First-principles data

| formula | space group | case | expt. | method | remark | result |
|---|---|---|---|---|---|---|
| YBO2Te | Cmc21 | - | - | DFT-r2SCAN | - | vib. entropy (50 K) 14.5 J/(mol K); vib. entropy (100 K) 43.0 J/(mol K); vib. entropy (200 K) 88.5 J/(mol K); vib. entropy (298 K) 121.0 J/(mol K); vib. entropy (600 K) 190.0 J/(mol K); vib. entropy (1000 K) 247.5 J/(mol K) |
| La2SiTe | P6_3/mmc | - | - | r²SCAN+rVV10 | - | hull distance 64 meV/atom; cohesive energy per atom 5.27 eV/atom; DOS at EF 0.07 per eV per atom; γ_band 0.68 mJ/(mol K²); calculated density 5.47 g/cm3; formation enthalpy with spin-orbit coupling -1.323 eV/atom |
| Ni2Au2In | P4/mbm | - | - | DFT-r2SCAN | - | hull distance 113 meV/atom; cohesive energy per atom 3.71 eV/atom; DOS at EF 0.46 per eV per atom; γ_band 5.40 mJ/(mol K²); calculated density 13.27 g/cm3; formation enthalpy with spin-orbit coupling -0.007 eV/atom |
| V3Br8 | R-3m | - | - | r²SCAN+U+rVV10 | - | hull distance 13 meV/atom; DOS at EF 0.58 per eV per atom; γ_band 15.0 mJ/(mol K²); calculated density 4.48 g/cm3 |
| amorphous W0.63Ir0.37 | - | - | - | DFT-r2SCAN | a learned potential made the glass; some cells are partly ordered | electronic density of states at the Fermi energy 0.67 per eV per atom; Sommerfeld constant from the bare density of states 1.9 ×10⁻⁴ k_B/K per atom |
| AuNi2Y3 | P4/mmm | - | - | PBEsol+DMFT | - | electronic specific heat coefficient 11.340 mJ/(mol K²) |
| Cu2Te3 | Pmma | element: Cu | - | r²SCAN, harmonic, at constant volume | - | CV(298 K) from r2SCAN harmonic phonons 121.5 J/(mol K) |
| TlAuNa4 | Fmmm | - | - | DFT-r2SCAN | - | hull distance 1 meV/atom; cohesive energy per atom 1.85 eV/atom; DOS at EF 0.30 per eV per atom; γ_band 4.20 mJ/(mol K²); calculated density 5.19 g/cm3; formation enthalpy with spin-orbit coupling -0.225 eV/atom |
| γ-eucryptite (AlLiSiO4) | Pc | - | AlLiSiO4 (β-eucryptite): standard entropy 104 J/(mol K) (298 K) | DFT-r2SCAN | - | vib. entropy (50 K) 3.5 J/(mol K); vib. entropy (100 K) 17.5 J/(mol K); vib. entropy (200 K) 56.7 J/(mol K); vib. entropy (298 K) 94.5 J/(mol K); vib. entropy (600 K) 186.9 J/(mol K); vib. entropy (1000 K) 268.1 J/(mol K) |
| Al4NiCuRh6 | I4/mmm | - | - | PBEsol+DMFT | - | electronic specific heat coefficient 29.32 mJ/(mol K²) |
| Ni2FeV | P4/mmm | - | - | DFT-r2SCAN | - | hull distance 38 meV/atom; cohesive energy per atom 4.81 eV/atom; DOS at EF 0.73 per eV per atom; γ_band 6.88 mJ/(mol K²); calculated density 8.20 g/cm3 |
| Ir2MgK3O9 | P6_3/mmc | - | - | DFT-r2SCAN | - | hull distance 0.0 meV/atom; cohesive energy per atom 4.37 eV/atom; DOS at EF 0.19 per eV per atom; γ_band 6.8 mJ/(mol K²); calculated density 5.59 g/cm3; formation enthalpy with spin-orbit coupling -1.441 eV/atom |
| CuMg11La | C2/m | - | - | DFT-r2SCAN | - | hull distance 19 meV/atom; cohesive energy per atom 2.12 eV/atom; DOS at EF 0.38 per eV per atom; γ_band 11.7 mJ/(mol K²); calculated density 2.64 g/cm3 |
| Ba6AgSe2I3 | C2/m | - | - | r²SCAN+rVV10 | - | hull distance 23 meV/atom; cohesive energy per atom 3.82 eV/atom; DOS at EF 0.30 per eV per atom; γ_band 8.5 mJ/(mol K²); calculated density 5.05 g/cm3; formation enthalpy with spin-orbit coupling -1.620 eV/atom |
| Sn4Ni4Y3 | Immm | - | - | DFT-r2SCAN | - | hull distance 93 meV/atom; cohesive energy per atom 4.53 eV/atom; DOS at EF 0.66 per eV per atom; γ_band 17.2 mJ/(mol K²); calculated density 7.16 g/cm3; formation enthalpy with spin-orbit coupling -0.529 eV/atom |
| TiScP2 | R-3m | - | - | PBEsol+DMFT | - | electronic specific heat coefficient 6.264 mJ/(mol K²) |
| Zn2CuTa | - | (110)-oriented film, around 8 angstroms thick, outermost copper swapped out for nickel | - | PBEsol+DMFT | - | electronic specific heat coefficient 5.184 mJ/(mol K²) |
| GaBaN | Cm | - | - | DFT-r2SCAN | - | hull distance 120 meV/atom; cohesive energy per atom 3.79 eV/atom; DOS at EF 0.34 per eV per atom; γ_band 2.40 mJ/(mol K²); calculated density 5.10 g/cm3 |
| In3GeO6 | Cmc21 | - | - | DFT-r2SCAN | - | vib. entropy (50 K) 19 J/(mol K); vib. entropy (100 K) 64 J/(mol K); vib. entropy (200 K) 156 J/(mol K); vib. entropy (298 K) 231 J/(mol K); vib. entropy (600 K) 386 J/(mol K); vib. entropy (1000 K) 509 J/(mol K) |
| amorphous In0.72Hf0.28O1.64 | - | - | - | r²SCAN+rVV10 | a learned potential made the glass | vibrational entropy at 300 K 2.66 k_B per atom; E_ZPE 61.6 meV/atom |
| Y2ZrN3 | I4/mmm | - | - | DFT-r2SCAN | - | hull distance 33 meV/atom; cohesive energy per atom 6.66 eV/atom; DOS at EF 0.18 per eV per atom; γ_band 2.64 mJ/(mol K²); calculated density 6.31 g/cm3 |
| Nb4CS5 | C2/m | - | - | DFT-r2SCAN | - | hull distance 57 meV/atom; cohesive energy per atom 5.96 eV/atom; DOS at EF 0.20 per eV per atom; γ_band 4.7 mJ/(mol K²); calculated density 5.19 g/cm3 |
| Os2NiKO8 | C2/m | - | - | r²SCAN+U | - | hull distance 97 meV/atom; DOS at EF 0.15 per eV per atom; γ_band 4.1 mJ/(mol K²); calculated density 6.12 g/cm3; formation enthalpy with spin-orbit coupling -1.267 eV/atom |
| VTaB3 | Cmcm | - | - | r²SCAN, harmonic, at constant volume | - | CV(298 K) from r2SCAN harmonic phonons 81.5 J/(mol K) |
| SrNiIn3 | Pnma | - | - | DFT-r2SCAN | - | hull distance 66 meV/atom; cohesive energy per atom 3.12 eV/atom; DOS at EF 0.38 per eV per atom; γ_band 4.55 mJ/(mol K²); calculated density 6.92 g/cm3 |
| NbWSi2P2 | P4mm | - | - | PBEsol+DMFT | - | electronic specific heat coefficient 3.378 mJ/(mol K²) |
| α-AlAgO2 | - | - | - | DFT-r2SCAN | - | mean linear thermal expansivity at 300 K 6.257 10⁻⁶/K; average Grüneisen parameter at 300 K 1.183; molar heat capacity at constant pressure and 300 K 73.32 J/(mol K); entropy at 298.15 K 71.44 J/(mol K) |
| FeRb3S3 | P2_1/c | - | - | r²SCAN+rVV10 | - | Cv(50 K) 76.3 J/(mol K); Cv(100 K) 122.5 J/(mol K); Cv(200 K) 154.7 J/(mol K); Cv(298 K) 164.5 J/(mol K); Cv(600 K) 172.2 J/(mol K); Cv(1000 K) 173.6 J/(mol K) |
| CuNiGeS4 | Imma | - | - | DFT-r2SCAN | - | hull distance 33 meV/atom; cohesive energy per atom 3.87 eV/atom; DOS at EF 0.26 per eV per atom; γ_band 4.27 mJ/(mol K²); calculated density 4.57 g/cm3 |
| Mn4YLa3Si4 | P4mm | - | - | DFT-r2SCAN | - | hull distance 10 meV/atom; cohesive energy per atom 4.57 eV/atom; DOS at EF 0.27 per eV per atom; γ_band 7.7 mJ/(mol K²); calculated density 5.39 g/cm3 |
| Sc4Mg3Co2 | P2/m | - | - | DFT-r2SCAN | - | hull distance 85 meV/atom; cohesive energy per atom 3.53 eV/atom; DOS at EF 0.74 per eV per atom; γ_band 15.66 mJ/(mol K²); calculated density 3.34 g/cm3 |
| half-Heusler PtScSb | - | - | - | DFT-PBEsol | - | mean linear thermal expansivity at 300 K 8.590 10⁻⁶/K; average Grüneisen parameter at 300 K 1.738; molar heat capacity at constant pressure and 300 K 71.67 J/(mol K); entropy at 298.15 K 103.17 J/(mol K) |